DFT results

[MACE-MPA-0 (machine-learned potential)] FeCeO3 (#167): stiffness matrix element C11 = 123.4 GPa, stiffness matrix element C12 = 212.9 GPa, stiffness matrix element C13 = 80.27 GPa, stiffness matrix element C33 = 155.4 GPa, stiffness matrix element C44 = 25.54 GPa